Calculated properties

r2SCAN+rVV10 run on a-Te0.65Ge0.35 (remark: a learned potential made the glass) finished: harmonic phonon specific heat at 500 K = 0.228 J/(g K), harmonic phonon specific heat at 600 K = 0.228 J/(g K)
HSE06 hybrid DFT run on orthorhombic NbBi3O7 (C222_1) finished: computed direct band gap = 3.16 eV, computed band gap including spin-orbit coupling = 2.84 eV, computed minimum direct band gap with spin-orbit coupling = 2.97 eV
DFT-LDA run on Sn2S (P63/mmc) finished: volume = 22.9 Å3/atom
r2SCAN meta-GGA run on monoclinic Zn2RuSc8 (C2/m), Ru-99 Mossbauer data finished: Ru Mössbauer isomer shift with respect to ruthenium metal = 0.21 mm/s, Ru quadrupole coupling constant = -0.63 mm/s, EFG tensor eigenvalue V_zz for Ru = -8.13 ×10²¹ V/m², Ru quadrupolar asymmetry parameter η_Q = 0.44
r2SCAN meta-GGA run on orthorhombic CuY2Ge6 (Amm2) finished: mass density = 6.42 g/cm3
r2SCAN meta-GGA run on orthorhombic Zn2RhCa (Cmcm) finished: length of lattice vector a = 4.159 angstrom, b-axis lattice constant = 10.24 angstrom, lattice parameter c = 7.040 angstrom, mass density = 6.064 g/cm3, mean nearest-neighbour (NN) spacing = 2.630 angstrom, average distance between Rh and its 9 nearest neighbours = 2.698 angstrom
DD-RSH-CAM with spin-orbit coupling run on orthorhombic AlAuCd2S4 (Fmm2) finished: computed DD-RSH-CAM direct–fundamental gap difference E_g,dir − E_g = 0.57 eV
r2SCAN+U shifted to the HSE06 gap run on orthorhombic VLi2Br4 (Cmmm) finished: long-wavelength refractive index = 1.84, optical dielectric constant = 3.39, refractive index at a wavelength of 589 nm = 1.87, birefringence in the long-wavelength limit = 0.026, Δn at 589 nm = 0.029, V_d = 38
r2SCAN with spin–orbit coupling run on wurtzstannite CZTS, hole carriers (remark: The undoped crystal's own electrons and holes change the coefficient by 10 μV/K or more up to 10¹⁹ per cm³ at 600 K and up to 10²⁰ at 900 K, and the second set's often at heavier doping and lower temperature too. Those values, of which some even have their sign reversed, hang on the gap, and on giving electrons and holes the same relaxation time. r2SCAN usually makes a gap too narrow. HSE06 gives these bands a gap of 1.22 eV) finished: thermopower S with 1e+18 carriers/cm³ at 900 K = -153 μV K⁻¹, thermopower S with 1e+19 carriers/cm³ at 900 K = 105 μV K⁻¹, thermopower S with 1e+20 carriers/cm³ at 900 K = 318 μV K⁻¹, thermopower S with 1e+21 carriers/cm³ at 900 K = 160 μV K⁻¹
r2SCAN meta-GGA run on Hf4ZnSnN2 (P-6m2) finished: Hf 5d PDOS at E_F (states/eV/Hf atom) = 0.42, Zn 3d PDOS at E_F (states/eV/Zn atom) = 0.015, Sn 5s PDOS at E_F (states/eV/Sn atom) = 0.029, Sn 5p PDOS at E_F (states/eV/Sn atom) = 0.22, N 2p PDOS at E_F (states/eV/N atom) = 0.057
r2SCAN meta-GGA run on monoclinic Cu2SiSe3 (Cc) finished: mean vibrational wavenumber of the Cu sublattice = 120 cm-1, mean vibrational wavenumber of the Si sublattice = 333 cm-1, mean vibrational wavenumber of the Se sublattice = 162 cm-1
DFT (PBEsol) run on CsCl-type RuTi, +4.5% shear strain between [001] and [110] (remark: without LO-TO splitting) finished: highest phonon wavenumber at q = 0 (without LO–TO splitting) = 243 cm-1
r2SCAN+rVV10 with HSE06 band edges run on rock-salt NaI(110) covered by rhombohedral Bi(01-12) (remark: this method failed a lab check: a barrier's change between two metals on one substrate) finished: Schottky barrier Φ_n = 2.21 eV, Schottky barrier Φ_p = 2.25 eV
DFT (PBEsol) run on trigonal Nb2Mn4O9 (P-3c1) finished: Mn spin moment = 3.84 μB [experiment: ordered moment 5 μB (trigonal, for Mn, 4.2 K)]
HSE06 hybrid DFT run on trigonal Al4N3P (P3m1), at 3 GPa finished: lowest zone-center optical phonon frequency (negative if imaginary) = 105.3 cm-1
r2SCAN meta-GGA run on orthorhombic Sc7AsS5 (Cmcm), (001)-oriented surface, terminated by half a plane of Sc, with S beneath finished: work function Φ = 3.06 eV